DFT results

Formula	Symmetry	Functional	Result
orthorhombic Y<sub>2</sub>CoRhGa intermetallic	Imm2	r2SCAN	local magnetic moment on Y -0.07 μB; local magnetic moment on Co 1.28 μB; local magnetic moment on Rh 0.14 μB
tetragonal TiMn<sub>2</sub>Al<sub>5</sub> intermetallic	I4/mmm	r2SCAN	local magnetic moment on Mn 2.91 μB
Hg2InF8	C2/m	r2SCAN+rVV10	local magnetic moment on Hg 0.17 μB
orthorhombic FrTiVF<sub>6</sub> (francium titanium vanadium fluoride)	Imma	r2SCAN+U	local magnetic moment on Ti 0.75 μB; local magnetic moment on V 2.24 μB
orthorhombic RbNa<sub>2</sub>TiF<sub>6</sub> (rubidium sodium titanium fluoride)	Pnnm	r2SCAN+U	local magnetic moment on Ti 0.73 μB
cubic BaSr<sub>7</sub>Fe<sub>8</sub>O<sub>24</sub> (barium strontium iron oxide)	Pm-3m	r2SCAN+U	local magnetic moment on Fe 3.50 μB
tetragonal Ba<sub>3</sub>NiO<sub>5</sub> (barium nickel oxide)	I4/mcm	r2SCAN+U	local magnetic moment on Ni 1.92 μB
monoclinic Na<sub>3</sub>CrV<sub>2</sub>S<sub>6</sub> (sodium chromium vanadium sulfide)	C2/m	r2SCAN	local magnetic moment on Cr 2.83 μB; local magnetic moment on V 1.77 μB
TiNb3Mn8	Cm	r2SCAN	local magnetic moment on Ti -0.61 μB
CsCeCr2O8	C2/m	r2SCAN+U	local magnetic moment on Ce 0.95 μB
tetragonal Ca<sub>3</sub>ScMg<sub>4</sub> intermetallic	P4/mmm	r2SCAN	local magnetic moment on Sc 0.18 μB
Mn2AuSe4	C2/m	r2SCAN	local magnetic moment on Mn 3.61 μB; local magnetic moment on Au -0.03 μB
triclinic K<sub>6</sub>RhF<sub>12</sub> (potassium rhodium fluoride)	P-1	r2SCAN	local magnetic moment on Rh 0.59 μB
cubic Ba<sub>2</sub>Sr<sub>6</sub>Ir intermetallic	Fm-3m	r2SCAN	local magnetic moment on Ba 0.05 μB
cubic FeNiRhGa intermetallic	F-43m	r2SCAN	local magnetic moment on Fe 3.25 μB; local magnetic moment on Ni 0.51 μB; local magnetic moment on Rh 0.51 μB
orthorhombic Co<sub>5</sub>NiAl<sub>6</sub> intermetallic	Cmmm	r2SCAN	local magnetic moment on Ni 0.15 μB
trigonal NaBaCrF<sub>6</sub> (sodium barium chromium fluoride)	P312	r2SCAN+U	local magnetic moment on Cr 2.42 μB
orthorhombic MgMnZn<sub>6</sub> intermetallic	Pmm2	r2SCAN	local magnetic moment on Mn 3.84 μB
CrPuO4(OH)2	P-1	r2SCAN	local magnetic moment on Cr 2.16 μB; local magnetic moment on Pu 1.53 μB
cubic WMnRu<sub>2</sub> intermetallic	Fm-3m	r2SCAN	local magnetic moment on Mn 3.87 μB; local magnetic moment on Ru 0.42 μB
monoclinic Sr<sub>6</sub>Gd<sub>2</sub>Al<sub>4</sub>O<sub>15</sub> (strontium gadolinium aluminum oxide)	C2	r2SCAN	local magnetic moment on Gd 6.83 μB
monoclinic AgCu<sub>2</sub>PdF<sub>8</sub> (silver copper palladium fluoride)	C2/m	r2SCAN+U	local magnetic moment on Ag 0.49 μB; local magnetic moment on Cu -0.76 μB; local magnetic moment on Pd 1.30 μB
ZrFeCo4	F-43m	r2SCAN	local magnetic moment on Zr -0.41 μB; local magnetic moment on Fe 3.13 μB; local magnetic moment on Co 1.71 μB
orthorhombic MnGa<sub>2</sub>PuO<sub>8</sub> (manganese gallium plutonium oxide)	Cmmm	r2SCAN	local magnetic moment on Mn 2.45 μB; local magnetic moment on Pu 2.18 μB
tetragonal Ni<sub>5</sub>Pd<sub>4</sub> intermetallic	I4/mmm	r2SCAN	local magnetic moment on Pd 0.28 μB
monoclinic Ce<sub>2</sub>NiF<sub>10</sub>·8H<sub>2</sub>O	P2<sub>1</sub>/c	r2SCAN+U+rVV10	local magnetic moment on Ni 1.74 μB
C10H10N12NiO2	P21/c	r2SCAN+rVV10	local magnetic moment on Ni 1.65 μB
orthorhombic LaCeSe<sub>2</sub>S	Cmcm	r2SCAN+rVV10	local magnetic moment on Ce 0.99 μB
triclinic C<sub>16</sub>H<sub>10</sub>CuN<sub>12</sub>	P-1	r2SCAN+rVV10	local magnetic moment on Cu 0.68 μB
trigonal CrTi<sub>2</sub>Te<sub>6</sub> (chromium titanium telluride)	P-3m1	r2SCAN+rVV10	local magnetic moment on Cr 2.97 μB
Y7Ni3	P63mc	r2SCAN	local magnetic moment on Ni 0.05 μB
tetragonal Co<sub>8</sub>Au intermetallic	I4/mmm	r2SCAN	local magnetic moment on Au 0.08 μB